Computed values

1. Cs2SeBr4 (I4/mmm): r2SCAN+rVV10 shifted to the HSE06 gap refractive index for 589 nm light polarised normal to the c axis 2.20, real part of the refractive index for E ∥ c at 589 nm 1.65
2. Ca2Cu4Si3P (P4mm): r2SCAN meta-GGA Fermi-level density of states 0.26 per eV per atom